We ran r2SCAN+rVV10 on the (001) surface plane of alpha′-tetraphosphorus triselenide (Pnma, orthorhombic) and found that its surface energy is 0.2 J/m2. When a Si_Ti center in cubic titanium disulfide (Fd-3m, cubic) (substitution level 1/16) is calculated with MACE-MPA-0+D3(BJ) (machine-learned potential), the substitution energy is 2.5 eV. When tetragonal LaY3Mg4 (P4/mmm, tetragonal) is calculated with DFT-r2SCAN, the EFG Vzz (Mg) is 0.35 ×10²¹ V/m², the EFG asymmetry parameter η at the Mg site is 0.85, the size of the Mg NMR quadrupolar coupling CQ is 1.67 MHz and the highest pure quadrupole resonance frequency of magnesium is 0.454 MHz. We ran DFT-r2SCAN on tetragonal LaNiGa6 (P4/mmm, tetragonal) and found that its L* value is 80, its a* is 0.00, its yellowness (b*) is 0.00 and its C* (CIELAB color) is 0.00. When tetragonal Ru3Ni2Cu (P4mm, tetragonal) (lattice parameters set to Co3Ni2Cu values) is calculated with DFT-PBEsol, the calculated VBM–CBM gap is 0.0 eV. We ran r2SCAN+U on triclinic TiNbO4 (P-1, triclinic) and found that its average partial charge on titanium by Bader partitioning is 2.12 e, its average partial charge on niobium by Bader partitioning is 2.87 e and its average partial charge on oxygen by Bader partitioning is -1.25 e. We ran r2SCAN+U and HSE06 on orthorhombic Mg3Cr2O8 (C222_1, orthorhombic) and found that its ε_inf is 3.82, its ionic permittivity is 7.61, its refractive index is 1.95, its refractive index anisotropy (Δn) is 0.055, its normal-incidence reflectance below the band gap is 0.104 and its αel is 16.3 Å³ per formula unit. When orthorhombic calcium tellurite (Pnma, orthorhombic) (temperature: 300, mass of: Ca, mass: 200.0) is calculated with Boltzmann equation in r2SCAN, with Ca's mass set to 200, the average lattice thermal conductivity at room temperature (BTE, r2SCAN) with the atomic mass of one element changed is 4.63 W/m·K, the r2SCAN Boltzmann-transport lattice thermal conductivity κl along the best-conducting direction at room temperature after mass substitution on one element is 4.99 W/m·K, the lattice thermal conductivity along the least conductive direction at room temperature (BTE, r2SCAN, one element's atomic mass modified) is 3.93 W/m·K, the ratio of maximum to minimum directional lattice thermal conductivity at room temperature from the Boltzmann transport equation with r2SCAN and an altered atomic mass for one element is 1.27, the isotopically pure average lattice thermal conductivity at room temperature (r2SCAN, BTE, one element's mass changed) is 4.73 W/m·K and the average frequency-normalised phonon broadening at room temperature from Boltzmann transport in r2SCAN with a modified mass for one element is 2.45 %. When monoclinic iron(II) iodide (C2/m, monoclinic) is calculated with r2SCAN+U+rVV10, the ΔHf is -0.4 eV atom⁻¹. Experimentally, FeI2 (P-3m1) has a formation enthalpy of -113 kJ/mol, or -0.3904 eV/atom (298 K). When orthorhombic Li4CuPBrCl (Imm2, orthorhombic) is calculated with DFT-PBEsol, the reciprocal of the direction-averaged inverse hole effective mass is 0.835 m_e. We ran DFT-r2SCAN on tetragonal Sr2MnPd3Sb4 (P-4m2, tetragonal) and found that its modulus of rigidity is 22.8 GPa, its elastic modulus (E) is 62.1 GPa, its Poisson ratio (ν) is 0.36, its density ρ is 7.24 g/cm³ and its incompressibility K is 74.9 GPa. We ran DFT-PBEsol on orthorhombic CrMnAs2 (Pmn2_1, orthorhombic) and found that its net magnetic moment μ is 0.7 μB/atom. We ran r2SCAN+rVV10 shifted to the HSE06 gap on monoclinic BaLaMnTe4 (P2_1/m, monoclinic) and found that its refractive index nb at 589 nm is 1.27, its refractive index n for 589 nm light polarised almost normal to the a–b plane is 3.15 and its RI at 589 nm (vibration direction 3° from a) is 3.38. We ran DFT-r2SCAN on tetragonal LaMn2Si2B (P4/mmm, tetragonal) and found that its unscreened Drude plasma frequency ħω_p is 3.74 eV, its smallest eigenvalue of the unscreened plasma frequency tensor is 3.59 eV, its lowest plasmon frequency is 15.47 eV, its solar absorptivity of the opaque material is 47 %, its visible light transmittance of a 10 nm film is 29 % and its hyperbolic bandwidth is 0.00 eV. When the (331) surface plane of cubic lithium oxide (Fm-3m, cubic) (Li-terminated, with O beneath, from the bulk band edges) is calculated with DFT-HSE06, the surface ionisation energy is 5.5 eV. When delafossite PtCoO2(01-12) on a fcc Pt(110) substrate, lattice match 3 is calculated with r2SCAN+rVV10, the work of separation (WoS) is 2.60 J/m2, the shortest interfacial contact distance is 2.06 Å and the Φ(PtCoO2) − Φ(Pt) is -0.169 eV. When Co25Al4 (I-43m) is calculated with DFT-r2SCAN, the first-neighbor distance r(Co–Co) is 2.27 Å and the minimum Co–Al interatomic distance is 2.50 Å. When monoclinic Ba3B6O11(OH)2 (Pc, monoclinic) (temp. 300 K) is calculated with DFT-r2SCAN, the median mean free path of heat-carrying phonons is 5.0 nm, the median group velocity of heat-carrying phonons is 2.6 km/s and the median phonon scattering time for heat-carrying modes is 2.9 ps. We ran r2SCAN+rVV10 on tetragonal In2SnTe4 (P-42m, tetragonal) and found that its electron density-of-states effective mass is 0.63 m_e, its effective conduction band density of states (300 K) is 1.2e+19 cm⁻³, its energy of the next conduction band above the lowest one is 0.00 eV, its effective mass (holes) is 0.55 m_e, its hole DOS mass mdh is 1.9 m_e and its VB effective density of states at room temperature is 6.5e+19 cm⁻³. When orthorhombic La2ZnZrO6 (Cmc2_1, orthorhombic) is calculated with r2SCAN+rVV10, the density ρ is 6.30 g/cm³ and the cohesive energy is 6.65 eV atom⁻¹. When hexagonal Pd2ZrSn (P6_3/mmc, hexagonal) is calculated with DFT-r2SCAN, the EFG Vzz (Pd) is -2.94 ×10²¹ V/m², the EFG asymmetry parameter η at the Pd site is 0.00, the size of the Pd NMR quadrupolar coupling CQ is 46.9 MHz, the highest pure quadrupole resonance frequency of palladium is 14.1 MHz, the EFG Vzz (Zr) is -5.74 ×10²¹ V/m² and the EFG asymmetry parameter η at the Zr site is 0.00. When cubic Tl2BrCl (Fm-3m, cubic) is calculated with r2SCAN+rVV10, the me* is 0.23 m_e. When H8N2ClF (F-43m) is calculated with HSE06+BSE, the exciton binding energy (lowest direct state) is 1.026 eV, the lowest optically allowed excitonic transition energy is 6.061 eV and the RI at 589 nm (incl. excitons) is 1.666. When trigonal WMoSe3S (P3m1, trigonal) is calculated with r2SCAN+rVV10, the average on-site IFC (W) is 386 N/m, the average on-site IFC (Mo) is 365 N/m, the average on-site IFC (Se) is 201 N/m and the average on-site IFC (S) is 209 N/m. When W2Rh3Pt3 (Pm) is calculated with DFT-r2SCAN, the imaginary part of the interband dielectric function at 3 eV is 37 and the imaginary part of the interband dielectric function at 5 eV is 9.3. When a Vac_Bi center in monoclinic Ca2BiF (P2_1/c, monoclinic) is calculated with r2SCAN+rVV10 with HSE06 band edges, the unpaired electron number in the q = +2 state is 1, the unpaired electron number in the q = +1 state is 0.00 and the unpaired electron number in the q = 0 state is 1. When orthorhombic Fr2HfSe3 (Cmcm, orthorhombic) is calculated with r2SCAN+rVV10, the hull distance is 0.0 meV/atom, the density ρ is 6.31 g/cm³ and the formation energy with SOC is -1.581 eV atom⁻¹. When K2NiF4-type dicalcium silicate is calculated with MACE-MPA-0 (machine-learned potential), the frequency of the lowest Γ-point optical mode (negative values denote imaginary frequencies) is 181.2 cm⁻¹. We ran DFT-PBEsol on tetragonal CoPt4 (I4/mmm, tetragonal) (under biaxial strain of -1.6% in the (001) plane) and found that its near-Fermi-level density of states (DOS, window half-width ≈ 0.2 eV) is 1.297 states/eV per atom, its spin polarisation of the electronic states near the Fermi level is -9.27 %, its highest spin moment of any atom is 1.913 μ_B, its orbital magnetic moment of the most magnetic element is 0.064 μ_B and its average in-plane normal stress (+ tensile, − compressive) is -6.463 GPa. We ran DFT-r2SCAN on monoclinic La3RhAuO (P2_1/m, monoclinic) and found that its imaginary part of the interband dielectric function at 0.5 eV is 56, its imaginary part of the interband dielectric function at 0.75 eV is 36, its imaginary part of the interband dielectric function at 1 eV is 26, its imaginary part of the interband dielectric function at 1.25 eV is 22, its imaginary part of the interband dielectric function at 1.5 eV is 17 and its imaginary part of the interband dielectric function at 2 eV is 11. We ran r2SCAN shifted to the HSE06 gap+SOC on tetragonal Cs2InI5 (I4mm, tetragonal) and found that its long-wavelength refractive index is 1.93, its ε_inf is 3.73, its index of refraction at 589 nm is 2.07, its long-wavelength refractive-index anisotropy is 0.094, its Δn(589 nm) is 0.157 and its photon energy at which the direct absorption coefficient reaches 1 μm⁻¹ is 2.31 eV. We ran DFT-r2SCAN on monoclinic Ba2LaTaO6 (C2/m, monoclinic) (biaxially strained by -3% in the (001) plane, cell otherwise fixed) and found that its frequency of the lowest Γ-point optical mode (negative values denote imaginary frequencies) is 88.30 cm⁻¹, its average high-frequency dielectric constant is 4.375 and its directionally averaged long-wavelength refractive index is 2.092.